Calculated properties

Within an optimally tuned hybrid (PBE-based), lithium orthotantalate in Pmn21, #31 is found to have a SR exact-exchange weight from optimal tuning of 29.6 % and a spread of the Wannier function used for tuning of 1.00 Å².